DFT results

Task: estimate the DFT-PBEsol result for tetragonal Ti2Cd (#139).
Answer: second-order elastic constant C13 77.45 GPa, second-order elastic constant C33 144.1 GPa, second-order elastic constant C44 72.01 GPa, Poisson's ratio (Hill) 0.340, aggregate compressional wave velocity V_P 4.841 km/s and S-wave velocity of the polycrystalline material 2.384 km/s

Q: What does DFT-r2SCAN give for hexagonal HgSn5 (#191)?
A: The ΔE_f is 0.12 eV atom⁻¹.